Simulation summary

Q: What does DFT-r2SCAN give for Au$_2$IrLa$_6$Ru (P2$_1$/c)?
A: The number of 5d electrons per iridium atom in filled states is 8.0, the occupied Ir 5d band centre relative to E$_F$ is -2.98 eV, the number of 5d electrons per gold atom in filled states is 9.5 and the occupied Au 5d band centre relative to E$_F$ is -4.98 eV.

Q: What does DFT-r2SCAN give for BaCaNb4O12 (P4/mmm)?
A: The volume per atom is 13.8 A^3/atom.

Q: What does DFT-r2SCAN give for Co$_2$Hf$_3$Zn (P4/mmm)?
A: The Co-site V$_{zz}$ is -0.55 ×10²¹ V/m², the asymmetry parameter η of the Co EFG tensor is 0.00, the Co quadrupolar coupling constant C$_Q$ (absolute value) is 5.55 MHz, the highest-frequency Co NQR line is 1.19 MHz, the Zn-site V$_{zz}$ is 0.85 ×10²¹ V/m² and the asymmetry parameter η of the Zn EFG tensor is 0.00.

Q: What does DFT-r2SCAN give for La2RuCu2 (C2/m)?
A: The ΔH$_f$ is -0.15 eV/atom.

Q: What does r²SCAN+rVV10 give for Cl$_6$NaPb$_2$Tl (R3)?
A: The Na-site V$_{zz}$ is 0.156 ×10²¹ V/m², the asymmetry parameter η of the Na EFG tensor is 0.00, the Na quadrupolar coupling constant C$_Q$ (absolute value) is 0.391 MHz, the highest-frequency Na NQR line is 0.196 MHz, the Tl-site V$_{zz}$ is 6.65 ×10²¹ V/m² and the asymmetry parameter η of the Tl EFG tensor is 0.00.

Task: estimate the DFT-r2SCAN result for FeMn$_3$N$_4$ (I$\bar{4}$2m).
Answer: net magnetization 0.88 μB per atom

Q: What does PBEsol+D3(BJ) give for Br$_5$Ca$_4$Sb (C2/m) (-1.5% uniaxial deformation along [010])?
A: The m$_e$* is 0.50 mₑ.

Task: estimate the r²SCAN+U result for CrIrO$_4$ (I4$_1$md).
Answer: net magnetization 0.00 μB per atom

Q: What does r²SCAN+U give for GeNi$_4$O$_8$V (I$\bar{4}$m2)?
A: The C$_{11}$ is 321 GPa, the C$_{12}$ is 138 GPa, the C$_{13}$ is 150 GPa, the C$_{33}$ is 312 GPa, the C$_{44}$ is 86.5 GPa and the C$_{66}$ is 55.7 GPa.

Q: What does DFT-r2SCAN give for La5MgZn6 (Immm)?
A: The volume per atom is 25.0 A^3/atom.

Q: What does DFT-r2SCAN give for the (2$\bar{1}$$\bar{1}$2) surface plane of Co$_2$Na$_2$PtTe$_6$ (P$\bar{3}$1m) (NSP calculation)?
A: The E$_{surf}$ is 0.38 J/m².

Task: estimate the DFT-r2SCAN result for N$_3$V$_4$ (I4/mmm).
Answer: PDOS(E$_F$) of vanadium 3d orbitals per eV per atom of V 0.86 and PDOS(E$_F$) of nitrogen 2p orbitals per eV per atom of N 0.095